formula; symmetry; theory; result
InO12P2STa; Cc; DFT (r2SCAN); "quadrupole coupling size (Ta) 1434 MHz; highest NQR line (Ta) 299 MHz; field gradient Vzz (S) -3.15 ×10²¹ V/m²; field gradient's asymmetry (S) 0.40; quadrupole coupling size (S) 5.29 MHz; highest NQR line (S) 2.71 MHz"
BrI2LaNPu; C2/m; r2SCAN+rVV10; "quadrupole coupling size (N) 1.00 MHz; highest NQR line (N) 0.967 MHz; field gradient Vzz (Br) 6.59 ×10²¹ V/m²; field gradient's asymmetry (Br) 0.12; quadrupole coupling size (Br) 49.2 MHz; highest NQR line (Br) 24.7 MHz"
SrCa2Sb2; P-3m1; r2SCAN+rVV10; "quadrupole coupling size (Ca) 0.801 MHz; highest NQR line (Ca) 0.172 MHz; field gradient Vzz (Sb) 2.25 ×10²¹ V/m²; field gradient's asymmetry (Sb) 0.00; quadrupole coupling size (Sb) 29.5 MHz; highest NQR line (Sb) 8.84 MHz"
B2Co5Mg2Ti; P4/mbm; DFT (r2SCAN); "quadrupole coupling size (Ti) 12.0 MHz; highest NQR line (Ti) 2.57 MHz; field gradient Vzz (B) 0.20 ×10²¹ V/m²; field gradient's asymmetry (B) 0.98; quadrupole coupling size (B) 0.196 MHz; highest NQR line (B) 0.112 MHz"
CdCl5RbSr; C2/c; r2SCAN+rVV10; "quadrupole coupling size (Sr) 45.7 MHz; highest NQR line (Sr) 7.61 MHz; field gradient Vzz (Cd) 4.21 ×10²¹ V/m²; field gradient's asymmetry (Cd) 0.74"
C2Cr2V; Cmcm; DFT (r2SCAN); "quadrupole coupling size (Cr) 9.75 MHz; highest NQR line (Cr) 5.09 MHz"
LaRuIrB2; I-4m2; DFT (r2SCAN); "quadrupole coupling size (Ru) 165 MHz; highest NQR line (Ru) 49.4 MHz; field gradient Vzz (B) 1.27 ×10²¹ V/m²; field gradient's asymmetry (B) 0.04; quadrupole coupling size (B) 1.25 MHz; highest NQR line (B) 0.625 MHz"
Cs2InP2Rb; Ibam; r2SCAN+rVV10; "quadrupole coupling size (Rb) 30.5 MHz; highest NQR line (Rb) 15.4 MHz; field gradient Vzz (In) -1.15 ×10²¹ V/m²; field gradient's asymmetry (In) 0.68; quadrupole coupling size (In) 21.4 MHz; highest NQR line (In) 3.43 MHz"